First-principles data

Compound; Symmetry; Case; lab value; Method; Remark; Result
junction between AlSb and AlxGa1−xSb (x = 0.125), (110) orientation, at the in-plane lattice constant of Al0.125Ga0.875Sb; -; -; -; HSE06+SOC; -; "electron barrier from the first layer into the second -0.367 eV; hole barrier from the first layer into the second -0.371 eV; calculated first layer's gap 1.449 eV; calculated second layer's gap 0.711 eV"
β-cadmium diphosphide; P4_32_12, No. 96; Au_Cd; -; r2SCAN, against HSE06's band edges; -; "defect's acceptor level, above the valence-band top 0.56 eV; defect's deepest level, from the nearer band edge 0.56 eV"
rhombohedral GaAuSe2; R-3m, No. 166; -; -; HSE06; -; volume 23.9 Å³/atom
rhombohedral Co3AgTl2F12; R-3m, No. 166; -; -; HSE06; -; "sizes of the largest moments within atomic spheres (Co) 3.15 μB; sizes of the largest moments within atomic spheres (F) 0.16 μB"
monoclinic Pd2AgF5; C2/m, No. 12; -; -; r²SCAN; elastically unstable; "elastic constant (C44) 2.1 GPa; elastic constant (C55) 10.9 GPa; elastic constant (C66) 13.9 GPa; elastic constant (C15) 5.8 GPa; elastic constant (C25) -4.4 GPa; elastic constant (C35) -5.2 GPa"
rhombohedral Al3SnB4O12; R32, No. 155; -; -; r²SCAN; -; "rms displacement at 298 K (Al, c) 0.059 Å; rms displacement at 298 K (Al, perpendicular to c) 0.058 Å; rms displacement at 298 K (Sn, c) 0.077 Å; rms displacement at 298 K (Sn, perpendicular to c) 0.072 Å; rms displacement at 298 K (B, c) 0.071 Å; rms displacement at 298 K (B, perpendicular to c) 0.059 Å"
tetragonal MoWSi4; P4/mmm, No. 123; -; -; PBEsol; -; formation energy -0.53 eV/atom
defect chalcopyrite Al2HgTe4; -; holes in the valence band; -; HSE06+SOC; -; highest power factor over relaxation time (with a coefficient of at least 100 microvolt per K, 300 K) 6.6 ×10¹⁰ W/(m K² s)
tetragonal WK2Br6; I4/m, No. 87; -; WK2Br6 (phase not stated): Curie-Weiss temperature -200 K; r2SCAN+U+rVV10; -; "Neel temperature 7.2 K; mean field temperature 11 K; Curie Weiss temperature -20 K; magnon bandwidth 4.0 meV; fastest magnon speed 3.4 km/s; slowest magnon speed 1.3 km/s"
La2Y3Si4; P21/c; -; -; r²SCAN; -; states at the Fermi level 0.67 per eV per atom
rhombohedral Zn2Cd2NaP3; R-3m, No. 166; -; -; r²SCAN; -; "rms displacement at 298 K (P, c) 0.128 Å; rms displacement at 298 K (P, perpendicular to c) 0.098 Å"
orthorhombic Cu3Sr2O5; Cmmm, No. 65; Br_O (site 1 of 3), 20% Br doping; -; r²SCAN; -; "lattice constant a 3.894 Å; lattice constant b 23.75 Å; lattice constant c 3.538 Å; mean distance from the doped site to its 2 nearest neighbours 2.392 Å; change in volume per atom 24.08 %"